Simulation summary

Compound; Symmetry; Method; Result; measured
Mg2Sn3O8; #12; HSE; "ion-clamped dielectric constant 3.32; refractive index (RI) 1.82; Δn 0.156; sub-gap reflectivity R 0.085; electronic polarizability 16.8 Å³ per formula unit"; -
Na4UO2(CO3)3; Cc; HSE; "ion-clamped dielectric constant 2.51; refractive index (RI) 1.59; Δn 0.120; sub-gap reflectivity R 0.051; electronic polarizability 19.1 Å³ per formula unit"; Na4UO2(CO3)3 (phase not stated): refractive index = 1.531 (at 589 nm, least principal value)
VP2S6; #1; r²SCAN+rVV10 and HSE06; "ion-clamped dielectric constant 7.84; vibrational part of the static dielectric constant 8.11; refractive index (RI) 2.80; Δn 0.713; sub-gap reflectivity R 0.224; electronic polarizability 31.7 Å³ per formula unit"; -
Ba4NiO6; #167; r²SCAN+U; "ion-clamped dielectric constant 5.10; vibrational part of the static dielectric constant 14.6; refractive index (RI) 2.26; Δn 0.027; sub-gap reflectivity R 0.149; electronic polarizability 25.6 Å³ per formula unit"; -
KErP2S7; #14; HSE; "ion-clamped dielectric constant 4.41; refractive index (RI) 2.10; Δn 0.253; sub-gap reflectivity R 0.126; electronic polarizability 33.7 Å³ per formula unit"; -
SrZnF4; #36; HSE; "ion-clamped dielectric constant 2.20; refractive index (RI) 1.48; Δn 0.025; sub-gap reflectivity R 0.038; electronic polarizability 5.61 Å³ per formula unit"; SrZnF4 (I41/a): refractive index = 1.455 (at 589 nm, mean index of uniaxial crystal)
Nd4S3Br6; #15; HSE; "ion-clamped dielectric constant 4.81; refractive index (RI) 2.19; Δn 0.093; sub-gap reflectivity R 0.140; electronic polarizability 48.0 Å³ per formula unit"; -
NaCu(IO3)3; #2; r²SCAN and HSE06; "ion-clamped dielectric constant 3.58; vibrational part of the static dielectric constant 5.77; refractive index (RI) 1.89; Δn 0.107; sub-gap reflectivity R 0.095; electronic polarizability 23.0 Å³ per formula unit"; -